Computed values

Compound  Space group  Functional  Result
C13H9CoN5O5  #15  r2SCAN+rVV10  average Co Bader charge 1.43 e; average C Bader charge 0.47 e; average O Bader charge -0.86 e; average N Bader charge -0.89 e; average H Bader charge 0.13 e
LiZn5F12  #65  r²SCAN  average Li Bader charge 0.93 e; average Zn Bader charge 1.59 e; average F Bader charge -0.74 e
BaRuGaP  P4/nmm  r²SCAN  average Ba Bader charge 1.23 e; average Ru Bader charge -0.13 e; average Ga Bader charge -0.43 e; average P Bader charge -0.67 e
Tl2WO4  #164  r²SCAN  average Tl Bader charge 0.82 e; average W Bader charge 2.88 e; average O Bader charge -1.13 e
Mg2AgGa2  P4/mbm  r²SCAN  average Mg Bader charge 1.55 e; average Ag Bader charge -0.83 e; average Ga Bader charge -1.14 e
C16H16Se4  #14  r2SCAN+rVV10  average Se Bader charge 0.43 e
Cu3Si  Fm-3m  r²SCAN  average Cu Bader charge 0.00 e; average Si Bader charge 0.01 e
BaGd2ZnO5  #62  r²SCAN  average Ba Bader charge 1.55 e; average Gd Bader charge 2.10 e; average Zn Bader charge 1.23 e; average O Bader charge -1.40 e